DFT results

K3ScSi2O7 (P63/mmc), at 300 K; r2SCAN; percentage ratio of third-order to harmonic forces under classical thermal sampling 16; 100 × τ_4ph⁻¹/τ_total⁻¹ for heat-carrying modes 27; percentage contribution of tunneling to thermal conductivity 22
RhSbSe (P213), at 300 K; r2SCAN; percentage ratio of third-order to harmonic forces under classical thermal sampling 13; 100 × τ_4ph⁻¹/τ_total⁻¹ for heat-carrying modes 4; percentage contribution of tunneling to thermal conductivity 1
hafnium tritelluride (P21/m), at 300 K; r2SCAN+rVV10; percentage ratio of third-order to harmonic forces under classical thermal sampling 19; 100 × τ_4ph⁻¹/τ_total⁻¹ for heat-carrying modes 5; percentage contribution of tunneling to thermal conductivity 2
PdGeSe3 (C2/m), at 600 K; r2SCAN+rVV10; percentage ratio of third-order to harmonic forces under classical thermal sampling 24; 100 × τ_4ph⁻¹/τ_total⁻¹ for heat-carrying modes 24; percentage contribution of tunneling to thermal conductivity 3